Simulation summary

formula	space group	theory	result
Zn2CdSSe2	C222, orthorhombic	GGA-PBEsol	unit cell volume 247.5 Å³; number of atoms in the cell 12; volume per atom 20.63 Å³
ScLa4Mg3	P4/mmm, tetragonal	GGA-PBEsol	unit cell volume (8 atoms) 238.1 Å³
In2Mg	P-62m, hexagonal	r²SCAN	unit cell volume 146.3 Å³; number of formula units Z 2
NbCaNO2	I4cm, tetragonal	SevenNet-0 (machine-learned potential)	unit cell volume 255.2 Å³; number of atoms in the cell 20; volume per atom 12.76 Å³
Sn2Pb3Se2Te3	C2/m, monoclinic	DFT-LDA	unit cell volume 587.1 Å³; number of atoms in the cell 20
SnZn3Se2Te2	P4/mmm, tetragonal	r²SCAN	unit cell volume 188.5 Å³; number of atoms in the cell 8
Zn2SSe	P-6m2, hexagonal	MACE-MPA-0 (machine-learned potential)	unit cell volume 71.82 Å³; number of formula units Z 1
Co5Nd2B4	Fmmm, orthorhombic	r²SCAN	unit cell volume 516.1 Å³; number of formula units Z 4
SrCaWMoO8	I-4	GGA-PBEsol	unit cell volume (24 atoms) 326.1 Å³
AgK5O2Te	P4/mmm, tetragonal	HSE	unit cell volume 271.9 Å³; number of atoms in the cell 9
zincblende AlSb	-	GGA-PBE	unit cell volume 240.4 Å³; number of formula units Z 4
GaSeBr	Pnma, orthorhombic	r2SCAN+rVV10	unit cell volume (Z = 4) 327.2 Å³
CoBaF4	Cmc2_1, orthorhombic	BLYP	unit cell volume (Z = 4) 386.4 Å³
Cd2PI	R3m	PBE+D3(BJ)	unit cell volume (hexagonal axes, Z = 3) 373.3 Å³; volume per atom 31.11 Å³
V2Al	Fmmm	HSEsol	unit cell volume (12 atoms) 160.4 Å³
Cu2ZrAs2	P-3m1	HSE12s	unit cell volume 86.74 Å³; number of formula units Z 1
SnPb2As2S6	P-3, trigonal	r2SCAN+rVV10	unit cell volume 281.1 Å³; number of formula units Z 1
LaSO	Cmce	GGA-PBEsol	unit cell volume (24 atoms) 452.3 Å³; volume per atom 18.85 Å³
InAg6Ba2	P-3m1, trigonal	r²SCAN	unit cell volume 224.6 Å³; number of atoms in the cell 9
TiZrN2	R-3m, rhombohedral	OFR2	unit cell volume (hexagonal axes) 128.2 Å³; number of formula units Z 3
NiRu2W	P4/mmm, tetragonal	MACE-MPA-0 (machine-learned potential)	unit cell volume (4 atoms) 54.10 Å³
Sn2In3Ag4Sb	P3m1, trigonal	r²SCAN	unit cell volume 240.8 Å³; number of formula units Z 1
Ni6TiHf	Cmmm, orthorhombic	SOGGA	unit cell volume (16 atoms) 189.2 Å³; volume per atom 11.82 Å³
SnTiMoS6	Cm	DFT-LDA	unit cell volume 328.9 Å³; number of formula units Z 2; volume per atom 18.27 Å³